First-principles data

r2SCAN+rVV10 run on KCuZnAs (R3m) (remark: the magnetic order is undecided) finished: largest atomic moment = 0.09 μB, magnetisation = 0.09 T, size of the spin polarisation at Fermi level = 25 %